DFT results

Rb2LiVCl6 (space group C2/m); HSE; calculated bandgap: 2.85 eV
AgAl2Cu (space group P4/mmm); r²SCAN; modulus of rigidity: 14.8 GPa; Young's modulus: 42.4 GPa; ν: 0.44; calculated density: 6.32 g/cm³; bulk modulus of elasticity: 108 GPa; universal elastic anisotropy index: 11
CsI6NaTh (space group P-31c); r2SCAN+rVV10; convex hull distance ΔE_hull: 52 meV atom⁻¹; atomisation energy per atom: 3.37 eV atom⁻¹; calculated density: 4.24 g/cm³; formation energy E_f calculated with spin–orbit coupling (SOC): -1.471 eV atom⁻¹
CaGaRhSr (space group R3m); r2SCAN+rVV10; worst-axis ρ0λ: 19.9 ×10⁻¹⁶ Ω m²
Co6InZr12 (space group Im-3); r²SCAN; CIE L*: 78; CIELAB red-green coordinate a*: 2; b* (CIELAB color): -3; C*ab: 3
BaCuSe3Y (space group Cmcm), Co_Cu; r2SCAN+rVV10 with HSE06 band edges (remark: further charges may be stable); trap level Et − Ev (+1/0): 0.90 eV; trap depth Ec − Et (+1/0): 0.87 eV
BiCY2 (space group P63/mmc); r²SCAN; DOS(EF): 0.27 per eV per atom
Mg3Pd4Sn (space group I4/mmm); r²SCAN; ε′(633 nm): -7.9; absorptive part ε2 of the complex permittivity for 633 nm light: 5.0
MoW (space group Cmmm); r²SCAN; E_surf for the lowest-energy termination of the most easily formed face: 3.05 J/m²; WF of the most easily formed facet in its most stable termination: 4.48 eV
Te (space group P3121), 2 GPa; r²SCAN (remark: doubtful: two programs disagree under PBEsol); linear thermal expansivity normal to the c-axis at 300 K: 20.71 10⁻⁶/K; linear thermal expansion coefficient parallel to the c axis at 300 K: 1.039 10⁻⁶/K; vs measured: Te (P3121) at ambient pressure: linear thermal expansion coefficient = 27.5 10⁻⁶/K (in the basal plane); Te (trigonal, P3121) at ambient pressure: linear thermal expansion coefficient = -1.6 10⁻⁶/K (single crystal, along c, 293 to 373 K)
Pb2ZnSnTe4 (space group P2/m); SevenNet-l3i5 (machine-learned potential); min. optical phonon freq. at Γ (imag. as negative): -46.63 cm⁻¹
Ti2TaCu6 (space group P6/mmm); TPSS; N(E) within ~0.2 eV of EF: 0.514 states/eV per atom